DFT results

Task: estimate the r2SCAN+rVV10 result for TlScF$_4$ (thallium scandium fluoride) (No. 15).
Answer: total magnetic moment 0.00 μB/formula unit

Task: estimate the r2SCAN result for CsAuSi$_2$Cl$_6$ (No. 205).
Answer: total magnetic moment 0.00 μB/formula unit

Q: What does PBE+U give for FeZn$_3$Cr$_8$O$_{16}$ (iron zinc chromium oxide) (No. 25) (remark: another spin order may be lower)?
A: The total magnetic moment is 4.00 μB/formula unit.

Task: estimate the r2SCAN+U result for Mg2MnNb2O8 (C2/c).
Answer: total magnetic moment 0.00 μB/formula unit

Q: What does PBE give for intermetallic TiAu$_3$ (No. 139)?
A: The total magnetic moment is 0.31 μB/formula unit.

Q: What does r2SCAN+rVV10 give for VTcI6 (R3)?
A: The total magnetic moment is 0.00 μB/formula unit.

Q: What does r2SCAN+U+rVV10 give for Co$_2$B$_6$O$_9$F$_3$(NO$_3$) (No. 1) (remark: the magnetic order is undecided)?
A: The total magnetic moment is 6.0 μB/formula unit.

Q: What does r2SCAN give for intermetallic La$_5$Zn$_4$Sn (No. 123)?
A: The total magnetic moment is 0.01 μB/formula unit.

Task: estimate the r2SCAN+rVV10 result for Sb$_3$Te$_2$S$_8$ (No. 12).
Answer: total magnetic moment 0.00 μB/formula unit

Q: What does HSE06 give for Cs2UI6 (P-3m1, #164) (remark: another spin order may be lower)?
A: The total magnetic moment is 2.00 μB/formula unit.

Task: estimate the r2SCAN result for Ba$_2$In$_7$Ge (barium indium germanide) (No. 99).
Answer: total magnetic moment 0.00 μB/formula unit

Task: estimate the MS0 result for Mn$_3$C$_2$ (manganese carbide) (No. 167).
Answer: total magnetic moment 6.73 μB/formula unit

Q: What does LDA give for A-type Eu$_2$O$_3$ (No. 164)?
A: The total magnetic moment is 12.0 μB/formula unit.

Q: What does r2SCAN give for B$_2$AsP (No. 33)?
A: The total magnetic moment is 0.00 μB/formula unit.

Q: What does r2SCAN give for IrSi$_2$ (iridium silicide) (No. 225)?
A: The total magnetic moment is 0.00 μB/formula unit.

Task: estimate the r2SCAN result for La31Cr (Pm-3m).
Answer: total magnetic moment 0.00 μB/formula unit

Task: estimate the rev-vdW-DF2 result for GeCrTe$_3$ (No. 148).
Answer: total magnetic moment 3.0 μB/formula unit

Task: estimate the r2SCAN result for Ti$_3$C$_2$ (titanium carbide) (No. 164).
Answer: total magnetic moment 0.00 μB/formula unit

Task: estimate the MGGAC result for Fe2Ir4Ni3 (C2/m) (remark: not the ground state).
Answer: total magnetic moment 7.90 μB/formula unit

Task: estimate the PBE result for Y6FeNi (Pmc21).
Answer: total magnetic moment 0.1 μB/formula unit

Task: estimate the r2SCAN result for C14 PrOs$_2$ (remark: 4f moments left out).
Answer: total magnetic moment 0.00 μB/formula unit

Q: What does vdW-DF3-opt2 give for Heusler Co2FeGe (Fm-3m)?
A: The total magnetic moment is 5.47 μB/formula unit.

Q: What does LDA give for RbScMnCl$_6$ (rubidium scandium manganese chloride) (No. 149) (remark: another spin order may be lower)?
A: The total magnetic moment is 5.00 μB/formula unit.

Q: What does WC give for RbCuMnTe2 (I-4m2) (remark: other calculations of this phase find no net moment)?
A: The total magnetic moment is 4.96 μB/formula unit.

Q: What does HSE06 give for AgCd$_2$GaS$_4$ (silver cadmium gallium sulfide) (No. 121)?
A: The total magnetic moment is 0.00 μB/formula unit.

Q: What does r2SCAN+U give for CuCrVO$_7$ (copper chromium vanadium oxide) (No. 1)?
A: The total magnetic moment is 0.00 μB/formula unit.

Q: What does HSEsol give for Cu2HgSnTe3Se (Cm, monoclinic)?
A: The total magnetic moment is 0.00 μB/formula unit.

Q: What does BLYP+U+SOC give for Eu$_2$Zn$_4$SiGe$_3$ (No. 38) (remark: another spin order may be lower)?
A: The total magnetic moment is 14.00 μB/formula unit.

Q: What does r2SCAN+rVV10 give for La$_2$Cr$_2$N$_3$F$_3$ (No. 26)?
A: The total magnetic moment is 0.00 μB/formula unit.

Task: estimate the PBEsol result for Fe3PdNi12 (P4/mmm).
Answer: total magnetic moment 16.25 μB/formula unit

Task: estimate the r2SCAN+rVV10 result for CdPd$_3$Te$_4$ (cadmium palladium telluride) (No. 12).
Answer: total magnetic moment 0.00 μB/formula unit

Q: What does r2SCAN give for Co4PtNi4 (I4/mmm)?
A: The total magnetic moment is 10.52 μB/formula unit.